Computed values

Cs₂SiP₂ (Ibam, no. 72)
functional: PET-OMAD-S+D3(BJ) (machine-learned potential)
unit cell volume: 595.3 Å³
number of atoms in the cell: 20

HfSSe (P3m1, no. 156)
functional: rVV10
unit cell volume (Z = 4): 289.1 Å³